Computed values

HSE06 hybrid DFT predicts that a Nb-for-Mo substitution (Nb_Mo) in scheelite-type CaMoO₄ (#88) (remark: further charges may be stable) has a transition level above valence band (+1/-1) of 1.46 eV and a transition level below conduction band (+1/-1) of 3.61 eV.